crystal & symmetry & case & method & result \\
\hline
CaGeMg & #62 & cell parameters taken from CaMgSi & r2SCAN & ⟨d$_{NN}$⟩ 2.849 angstrom; average nearest-neighbor distance at the 9-coordinate Ge site 2.987 angstrom \\
Fe$_{4}$Ga & #87 & - & r2SCAN & unscreened Drude plasma energy 6.27 eV; lowest plasmon energy 18.50 eV; Q$_{LSP}$ (−ε′/ε″) at 633 nm 0.17; opaque-surface solar absorptance α$_{sol}$ 36 %; VLT (10 nm film) 26 %; spectral extent of optical hyperbolicity 0.00 eV \\